* YRuSn3 (I4mm, no. 107): r²SCAN V/N 24 Å³ per atom
* Ga4AlInN6 (Cmmm, no. 65), uniaxially strained by -0.8% along [001]: r²SCAN V/N 10 Å³ per atom
* NiCo2O6 (Cmce, no. 64): HSE ε∞ 8.31, refractive index n 2.88, linear birefringence 1.510, below-bandgap Fresnel reflectance 0.235, electronic dipole polarizability 15.1 Å³ per formula unit
* amorphous SiZrOx (Si:Zr = 87:13): r2SCAN+rVV10 (remark: a learned potential made the glass; the cells have voids; this method failed its lab check; its conductivities tend to be low) harmonic (Allen-Feldman) thermal conductivity at 100 K 0.442 W/m-K, harmonic (Allen-Feldman) thermal conductivity at 150 K 0.596 W/m-K, harmonic (Allen-Feldman) thermal conductivity at 200 K 0.701 W/m-K, harmonic (Allen-Feldman) thermal conductivity at 250 K 0.777 W/m-K, harmonic (Allen-Feldman) thermal conductivity at 400 K 0.914 W/m-K, harmonic (Allen-Feldman) thermal conductivity at 500 K 0.964 W/m-K
* Ag10In6Ga (P-31m, no. 162): r²SCAN bandwidth of hyperbolic dispersion 0.00 eV, average interband contribution to Im(ε) in the 800–2500 nm range 54
* Cs2B12H12 (Fm-3, no. 202): r²SCAN maximum phonon frequency 2587 1/cm, first moment of the normalized phonon density of states 970 1/cm, Debye temperature ΘD based on the mean phonon frequency ⟨ω⟩ 1860 K, largest phonon DOS gap 1449 1/cm, zero-point vibrational energy (ZPVE) 180.3 meV/atom, constant-volume specific heat (Cv, 298 K) 0.607 kJ/(kg K)
* IrPd4Zn5 (P4/mmm, no. 123): r²SCAN V/N 14 Å³ per atom
* RhSbTe4 (P2/m, no. 10): r2SCAN+rVV10 B0 51 GPa
* ZnBeS2 (I-42d): r²SCAN hull distance 13 meV/atom, cohesive energy (E_coh) 3.88 eV atom⁻¹, volumetric mass density 3.42 g cm⁻³
* Hf5PtZn4 (P4/mmm, no. 123): r²SCAN bare intraband plasma frequency ħω_p 2.95 eV, minimum unscreened ħω_p over polarizations 2.16 eV, lowest plasmon frequency 15.94 eV, solar absorptance αs (opaque) 43 %, visible transmittance T_vis at a film thickness of 10 nm 20 %, bandwidth of hyperbolic dispersion 0.00 eV
* Ta2IrPd6 (C2/m): r²SCAN principal component of the electric field gradient at the tantalum site 2.41 ×10²¹ V/m², magnitude of e²qQ/h at the Ta site 185 MHz
* amorphous La0.59Ti0.41Ox: r2SCAN+rVV10 (remark: a learned potential made the glass) high-frequency relative permittivity (ε∞) 4.53, total static dielectric constant 25.4
* Ba2Pd4Ga3Sn (P-4m2, no. 115): r²SCAN CIELAB lightness L* 86, CIE a* -5, b* 17, C* value in CIELAB color space 18
* K2Os3NbO12 (C2, no. 5): HSE calculated lowest direct bandgap 1.07 eV
* NaAsF6 (Fm-3m): r²SCAN hull distance 10 meV/atom, cohesive energy (E_coh) 3.73 eV atom⁻¹, volumetric mass density 2.74 g cm⁻³
* WMoRh (I4mm, no. 107): r²SCAN C11 604 GPa, C12 91.9 GPa, C13 194 GPa, C33 495 GPa, C44 75.3 GPa, C66 6.8 GPa
* In2S3 (P6_1, no. 169), T/K = 300: r2SCAN+rVV10 lattice contribution to the thermal conductivity 2.1 W/m-K, isotopically pure κph 2.1 W/m-K, κL at 100 nm grain size 1.2 W/m-K, phonon thermal diffusivity 1.4 mm²/s, ρc_v 1.47 MJ/(m³ K), heat-capacity-weighted phonon–phonon linewidth in per cent of frequency 2.1
* GaAl3P3Sb (Cm), -3% uniaxial strain along [010]: HISS lowest zone-centre optic mode frequency (negative when imaginary) 69.41 1/cm
* Gd3LuGe4O14 (R-3m, no. 166): r²SCAN E_form -2.8 eV atom⁻¹
* KMgF3(100) grown on SrTiO3(100): r2SCAN+rVV10 interface separation energy 1.94 J/m2, shortest distance across the interface 1.98 Å, interfacial dipole shift 0.885 eV
* Cu4Ge3SiO12 (Pmm2): r2SCAN+rVV10 shear elastic modulus 32.2 GPa, Young's modulus 82.5 GPa, lateral contraction ratio ν 0.28, volumetric mass density 4.96 g cm⁻³, bulk modulus under hydrostatic loading 47.1 GPa, elastic anisotropy (universal index) 5.9
* In2NpI4Br2 (C2/m, no. 12): r2SCAN+rVV10 effective mass of electrons 6.00 m_e
* MnCl2·4H2O (P2_1/c, no. 14): r2SCAN+U+rVV10 hull distance 0.0 meV/atom, volumetric mass density 2.14 g cm⁻³; vs measured: density 2010 kg/m³ (monoclinic, 298 K)
* C6H8IN3O2 (P-1, no. 2): r2SCAN+rVV10 principal component of the electric field gradient at the iodine site 108 ×10²¹ V/m², I quadrupolar asymmetry parameter ηQ 0.06, magnitude of e²qQ/h at the I site 1797 MHz, highest nuclear quadrupole resonance frequency of iodine 539 MHz